{"compound": "β-sodium aluminate", "method": "r2SCAN meta-GGA", "unit-cell volume (Z = 4) [Å³]": 196.3, "volume per atom [Å³]": 12.27}
{"compound": "GeTaTm", "space_group": "P4/nmm", "method": "r2SCAN meta-GGA", "unit-cell volume [Å³]": 122.2, "number of formula units Z": 2}
{"compound": "As4BaNa4Sr3", "space_group": "P-43m", "method": "r2SCAN meta-GGA", "unit-cell volume [Å³]": 384.5, "number of formula units Z": 1, "volume per atom [Å³]": 32.04}
{"compound": "Cs2InAlF6", "space_group": "Fm-3m", "method": "r2SCAN meta-GGA", "cell volume V [Å³]": 731.2, "number of formula units Z": 4}
{"compound": "Au8Sn3Sr3", "space_group": "Immm", "method": "r2SCAN meta-GGA", "unit cell volume (28 atoms) [Å³]": 663.0}
{"compound": "NiAs-type AlP", "space_group": "P63/mmc", "method": "HSE06 hybrid DFT", "cell volume [Å³]": 63.59, "number of atoms in the cell": 4}
{"compound": "CaEr2O4", "space_group": "Fd-3m", "method": "r2SCAN meta-GGA", "conventional cell volume (56 atoms) [Å³]": 856.8, "volume per atom [Å³]": 15.30}
{"compound": "Co2Cu2MgY", "space_group": "Imm2", "method": "SevenNet-l3i5 (machine-learned potential)", "unit cell volume [Å³]": 178.9, "number of formula units Z": 2, "volume per atom [Å³]": 14.91}
{"compound": "AgBaGeRh", "space_group": "P4/nmm", "method": "r2SCAN meta-GGA", "volume of the unit cell (Z = 2) [Å³]": 198.6}
{"compound": "trinickel aluminide (Ni3Al)", "space_group": "Fm-3m", "method": "DFT (PBEsol)", "unit cell volume (16 atoms) [Å³]": 175.3, "volume per atom [Å³]": 10.96}
{"compound": "HfN2Zr", "space_group": "P4/mmm", "method": "DFT (PBE)", "cell volume V (4 atoms) [Å³]": 47.56, "volume per atom [Å³]": 11.89}
{"compound": "Fe13Ge3", "space_group": "Pm-3m", "method": "CHGNet 0.3.0 (machine-learned potential)", "unit cell volume (Z = 1) [Å³]": 187.7}
{"compound": "Ga3Ni2", "space_group": "P-3m1", "method": "r2SCAN meta-GGA", "unit cell volume (Z = 1) [Å³]": 67.95}
{"compound": "RuCo3Si8", "space_group": "Cmmm", "method": "DFT (PBEsol)", "unit-cell volume [Å³]": 313.6, "number of atoms in the cell": 24, "volume per atom [Å³]": 13.07}
{"compound": "PdPt5", "space_group": "P4/mmm", "method": "r2SCAN meta-GGA", "unit-cell volume [Å³]": 91.23, "number of atoms in the cell": 6, "volume per atom [Å³]": 15.21}
{"compound": "Be2Hf", "space_group": "P6/mmm", "method": "PET-OMAD-S (machine-learned potential)", "unit cell volume (Z = 1) [Å³]": 38.61}
{"compound": "Mo3Nb2Ti3", "space_group": "Immm", "method": "r2SCAN meta-GGA", "unit cell volume (16 atoms) [Å³]": 263.2}
{"compound": "Be35MoO36", "space_group": "P3m1", "method": "r2SCAN meta-GGA", "volume of the conventional unit cell [Å³]": 507.6, "number of formula units Z": 1, "volume per atom [Å³]": 7.050}
{"compound": "Zr2Al", "space_group": "I4/mcm", "method": "r²SCAN+SOC", "cell volume (Z = 4) [Å³]": 252.3, "volume per atom [Å³]": 21.03}
{"compound": "eitelite C2MgNa2O6", "method": "SCAN", "unit cell volume (hexagonal axes) [Å³]": 335.9, "number of formula units Z": 3, "volume per atom [Å³]": 10.18}
{"compound": "Ni2PtAl3", "space_group": "P3m1", "method": "DFT (PBEsol)", "volume of the conventional unit cell [Å³]": 80.13, "number of atoms in the cell": 6}
{"compound": "magnesium orthostannate (Mg2SnO4)", "space_group": "C2/m", "method": "DFT (PBEsol)", "unit cell volume (14 atoms) [Å³]": 160.0}
{"compound": "312 MAX phase C2SnTi3", "method": "r2SCAN meta-GGA", "unit cell volume (12 atoms) [Å³]": 159.2, "volume per atom [Å³]": 13.27}
{"compound": "NaLiAg6I8", "space_group": "F-43m", "method": "GFN1-xTB (tight binding)", "unit cell volume [Å³]": 2284, "number of formula units Z": 4}
{"compound": "Ga3InSb4", "space_group": "Amm2", "method": "PBE+D3", "volume of the unit cell (16 atoms) [Å³]": 500.3}
{"compound": "Cd3S3TeZn", "space_group": "P3m1", "method": "SG4", "unit-cell volume [Å³]": 203.6, "number of formula units Z": 1}
{"compound": "N2Nb2TiV", "space_group": "Imm2", "method": "r²SCAN+SOC", "unit cell volume (Z = 2) [Å³]": 153.8, "volume per atom [Å³]": 12.82}
{"compound": "CoCs2S2", "space_group": "Ibam", "method": "MACE-MPA-0 (machine-learned potential)", "remark": "doubtful: it relaxed to a cell whose proportions differ from the given one's by over 8%", "unit cell volume (20 atoms) [Å³]": 661.8, "volume per atom [Å³]": 33.09}
{"compound": "AsCrYb", "space_group": "P4/nmm", "method": "r2SCAN meta-GGA", "unit-cell volume [Å³]": 119.1, "number of atoms in the cell": 6}
{"compound": "Br5ClZr2", "space_group": "Amm2", "method": "r²SCAN+rVV10", "volume of the conventional unit cell [Å³]": 481.8, "number of formula units Z": 2, "volume per atom [Å³]": 30.11}
{"compound": "BaOTi", "space_group": "P-1", "method": "r2SCAN meta-GGA", "unit cell volume [Å³]": 1359, "number of atoms in the cell": 54}
{"compound": "Cs3F16O2P3", "space_group": "P-1", "method": "r²SCAN+rVV10", "volume of the unit cell [Å³]": 361.4, "number of atoms in the cell": 24}